r²SCAN+rVV10 gives In2AsP [I-42d] a crystal density of 5.21 g/cm3, a decomposition energy ΔEd (compound minus competing phases) of 2 meV per atom and an E_coh of 3.33 eV per atom.

r²SCAN with HSE06 band edges predicts that the nickel/AlGaN2(0001) interface (remark: this method failed its lab check) has an electron barrier height of 2.39 eV and a hole barrier height of 1.80 eV.

DFT-r2SCAN gives Al2CuAgS4 [#121] (+1.5% biaxial strain in the (001) plane) a mean atomic volume of 20 A^3/atom.

DFT-r2SCAN gives HfZrNi4 [F-43m] an average QTAIM atomic volume of Hf of 13.9 Å³, an average QTAIM atomic volume of Zr of 13.5 Å³ and an average QTAIM atomic volume of Ni of 13.6 Å³.

DFT-r2SCAN gives BiGa2Ca [#123] an E_f of -0.3 eV per atom.

BEEF-vdW predicts that Mo3Al2C [P4132] has a N(E) within ~0.4 eV of EF of 0.680 states/eV per atom.

DFT-r2SCAN gives Ga2Au7Ba2 [#12] a resistivity–mean free path product along the worst axis of 41.7 ×10⁻¹⁶ Ω m².

an optimally tuned hybrid (PBE-based, with a spin-orbit correction) gives CdAg2SiTe4 [#82] an excess of the minimum direct energy gap over Eg as predicted by the optimally tuned hybrid of 0.00 eV.

DFT-r2SCAN predicts that barium platinate (BaPtO3) [#185] (temperature: 300) has a r2SCAN Boltzmann-transport lattice thermal conductivity κl along the best-conducting direction at 300 K of 23.54 W m-1 K-1, a mean κ_lat at 300 K with no phonon–isotope scattering (r2SCAN phonon BTE) of 10.22 W m-1 K-1, a 4-phonon to total scattering rate ratio for heat-carrying modes (phonon BTE, r2SCAN, 300 K) of 5.6 %, a phonon MFP at 50% of cumulative κL at 300 K from the Boltzmann transport equation with r2SCAN of 31.0 nm, a κ_lat along the a axis at 300 K from the phonon Boltzmann equation in r2SCAN of 1.98 W m-1 K-1 and a r2SCAN lattice thermal conductivity κL in the b direction at 300 K from the phonon Boltzmann equation of 1.98 W m-1 K-1.

DFT-r2SCAN predicts that NiSrIO6 [#5] has an electron band mass of 3.80 m₀.

r²SCAN shifted to the HSE06 gap gives sodium molybdate (Na2MoO4) [#70] a direct absorption onset at α = 1 μm⁻¹ of 5.93 eV, a calculated onset energy in excess of the band gap Eg of 0.27 eV, a direct absorption onset at α = 10 μm⁻¹ of 6.09 eV, an α_direct at λ = 589 nm of 0.00 per μm and an ideal solar cell efficiency η (thickness L = 0.5 μm, direct absorption) of 0.0 %.

r²SCAN+U gives TiWP3O12 [#161] an E_f of -2.6 eV per atom.

DFT-r2SCAN gives PdSc2Si2 [#12] a 44 component of the elastic stiffness tensor in Voigt notation of 73.0 GPa, a 55 component of the elastic stiffness tensor in Voigt notation of 75.2 GPa, a 66 component of the elastic stiffness tensor in Voigt notation of 76.4 GPa, a 15 component of the elastic stiffness tensor in Voigt notation of 6.0 GPa, a 25 component of the elastic stiffness tensor in Voigt notation of 4.3 GPa and a 35 component of the elastic stiffness tensor in Voigt notation of 6.7 GPa.

Ziman's formula (on r²SCAN's electron-phonon coupling, with PBEsol's spin-orbit correction) gives In4SbSe3 [#139] a d ln ρe-ph/dT at T = 300 K (r2SCAN, SOC-corrected where applicable) of 0.343 % per K.

DFT-r2SCAN predicts that Pt3Cu4Zn [Immm] has a crystal density of 14.26 g/cm3, a decomposition energy ΔEd (compound minus competing phases) of 25 meV per atom, an E_coh of 4.51 eV per atom and a density of states at the Fermi level of 0.32 per eV per atom.

DFT-r2SCAN gives RhPTe [#29] a Rh 4d PDOS per atom integrated over occupied states of 8.2, a barycentre of the filled part of the Rh 4d band referenced to the valence band edge Ev of -2.85 eV, a P 3p PDOS per atom integrated over occupied states of 3.4, a barycentre of the filled part of the P 3p band referenced to the valence band edge Ev of -3.59 eV, a Te 5s PDOS per atom integrated over occupied states of 1.8 and a barycentre of the filled part of the Te 5s band referenced to the valence band edge Ev of -11.82 eV.